Computed values

crystal	space group	case	method	remark	result	experiment
a-Si0.93Y0.07O1.36N0.41	-	-	hybrid DFT (HSE06)	a learned potential made the glass	calculated electronic band gap taking tail states into account 4.676 eV	-
Ca2Be(SO4)F4	Amm2	-	r2SCAN+U, scaled to measurement	-	Mn²⁺ emission energy (r2SCAN+U) 2.54 eV	-
KTbO2	R-3m	-	DFT (r2SCAN)	4f levels left out	E_hull 0.0 meV atom⁻¹; density 5.88 g/cc	density 5.84 g/cm³ (α-NaFeO2 type, X-ray density)
Sc2HfZrO	P4/mmm	-	DFT (r2SCAN)	-	size of the Hf NMR quadrupolar coupling C_Q 369 MHz; highest-frequency Hf NQR line 79.1 MHz; EFG V_zz (Zr) -2.24 ×10²¹ V/m²; Zr-site field-gradient asymmetry parameter 0.00; size of the Zr NMR quadrupolar coupling C_Q 9.53 MHz; highest-frequency Zr NQR line 2.86 MHz	-
NaBaTeF	P4/nmm	-	LMBJ	doubtful	m_e* 0.72 m_0	-
SrAl4	I4/mmm	(101) surface, terminated by half a layer of Sr over Al	DFT (r2SCAN)	-	surface energy 0.90 J m-2	-
Ba3In8Bi3	Immm	-	r2SCAN+rVV10	-	Ba-5d N(E_F) per eV per Ba atom 0.29; In-5s N(E_F) per eV per In atom 0.053; In-5p N(E_F) per eV per In atom 0.21; Bi-6s N(E_F) per eV per Bi atom 0.046; Bi-6p N(E_F) per eV per Bi atom 0.41	-
FeCo3	I4/mmm	-	DFT (r2SCAN)	-	real part of the dielectric function at 633 nm -9.5; imaginary permittivity ε″ at 633 nm 23	-
SrMg(100)/MoP(10-11) interface	-	-	r2SCAN+rVV10	-	separation work 2.64 J m-2; shortest interatomic distance across the interface 2.49 Å; contact potential difference Φ(SrMg) − Φ(MoP) -1.03 eV	-
ordered Cs0.5Rb0.5F2	P4/mmm	-	PET-MAD-S 1.6 (machine-learned potential)	-	atomic volume 20.6 Å³/atom	-
SnTeO4	Pnc2	-	r2SCAN + spin-orbit coupling	-	hole-band spin splitting 6 meV; coefficient α of the SOC-induced valence-band spin splitting 0.18 eV Å; CB spin splitting 15 meV; conduction-band spin-splitting coefficient α 0.31 eV Å	-
Sc3NiPt2Sn3	P-62m	-	DFT (r2SCAN)	-	imaginary part of the interband dielectric function at 3 eV 19; imaginary part of the interband dielectric function at 5 eV 9.7	-